{"formula": "BaWO4", "sg": "P21/c", "case": "self-trapped hole", "xc": "DFT-r2SCAN", "stabilisation energy of the self-trapped state [eV]": 0.72, "level energy relative to the VBM (E − E_VBM) [eV]": 2.18, "lattice distortion energy [eV]": 1.46}
{"formula": "Cu3PSe2S2", "sg": "Pmn2_1", "case": "self-localized hole", "xc": "DFT-r2SCAN", "remark": "no self-trapped carrier was found", "stabilisation energy of the self-trapped state [eV]": 0.00}
{"formula": "ScY3O6", "sg": "Cmc2_1", "case": "self-localized hole", "xc": "DFT-r2SCAN", "stabilisation energy of the self-trapped state [eV]": 0.55, "level energy relative to the VBM (E − E_VBM) [eV]": 1.84, "lattice distortion energy [eV]": 1.29, "hopping energy barrier E_hop [eV]": 0.03}
{"formula": "ReBa2LiN4", "sg": "P2_1/m", "case": "self-localized hole", "xc": "DFT-r2SCAN", "stabilisation energy of the self-trapped state [eV]": 0.25, "level energy relative to the VBM (E − E_VBM) [eV]": 0.61, "lattice distortion energy [eV]": 0.36}
{"formula": "In2S3", "sg": "I41/amd", "case": "self-trapped hole", "xc": "DFT-r2SCAN", "stabilisation energy of the self-trapped state [eV]": 0.33, "level energy relative to the VBM (E − E_VBM) [eV]": 1.02, "lattice distortion energy [eV]": 0.69}
{"formula": "orthorhombic barium metasilicate", "case": "self-localized hole", "xc": "DFT-r2SCAN", "stabilisation energy of the self-trapped state [eV]": 0.98, "level energy relative to the VBM (E − E_VBM) [eV]": 2.52, "lattice distortion energy [eV]": 1.54}
{"formula": "Ba2InO3F", "sg": "P4/nmm", "case": "self-trapped electron", "xc": "DFT-r2SCAN", "remark": "no self-trapped carrier was found", "stabilisation energy of the self-trapped state [eV]": 0.00}
{"formula": "schafarzikite-type zinc antimonite", "case": "self-localized hole", "xc": "DFT-r2SCAN", "stabilisation energy of the self-trapped state [eV]": 0.32, "level energy relative to the VBM (E − E_VBM) [eV]": 1.03, "lattice distortion energy [eV]": 0.71, "hopping energy barrier E_hop [eV]": 0.08}
{"formula": "Zn3Se2S", "sg": "Cc", "case": "self-localized hole", "xc": "DFT-r2SCAN", "remark": "no self-trapped carrier was found", "stabilisation energy of the self-trapped state [eV]": 0.00}
{"formula": "chalcostibite copper antimony disulfide", "case": "electron self-trapping", "xc": "r2SCAN+rVV10", "remark": "no self-trapped carrier was found", "stabilisation energy of the self-trapped state [eV]": 0.00}
{"formula": "wurtzite-stannite copper zinc silicon sulfide", "case": "electron self-trapping", "xc": "DFT-r2SCAN", "remark": "no self-trapped carrier was found", "stabilisation energy of the self-trapped state [eV]": 0.00}
{"formula": "2H-molybdenum sulfide selenide", "sg": "P6_3mc", "case": "self-localized hole", "xc": "r2SCAN+rVV10", "remark": "no self-trapped carrier was found", "stabilisation energy of the self-trapped state [eV]": 0.00}